Computed values

Crystal & Symmetry & Case & Functional & Work function φ [eV] \\
\hline
TaTiGeC(10$\bar{1}$1) surface & P6$_3$mc & Ge-terminated, with Ta and C beneath & r²SCAN & 4.0 \\